Simulation summary

When MnGa2Br4Cl4 [C2/m, No. 12] is calculated with DFT-HSE06, the maximum absolute local magnetic moment on Mn (atomic-sphere integration) is 4.52 Bohr magnetons. When Sc12Co6Zn [Im-3, No. 204] is calculated with DFT-r2SCAN (remark: metallic, and in good metals electrons carry most of the heat), the K/G is 2.25, the longitudinal acoustic velocity is 5.09 km s⁻¹, the transverse wave speed c_T is 2.69 km s⁻¹, the v_m is 3.01 km s⁻¹, the T_D is 337 K and the minimum lattice thermal conductivity κ_min is 0.82 W m⁻¹ K⁻¹. When NdMnGe [P4/nmm, No. 129] is calculated with DFT-r2SCAN, the absorption cross section per particle volume (C_abs/V) for a small sphere immersed in water, 400 to 700 nm is 14 μm²/μm³ and the absorption cross section per particle volume (C_abs/V) for a small sphere immersed in water, 700 to 1350 nm is 3.7 μm²/μm³. We ran DFT-r2SCAN on Ba3MgFe2O9 [P-3m1] and found that its largest local magnetic moment (spin contribution) is 2.468 Bohr magnetons.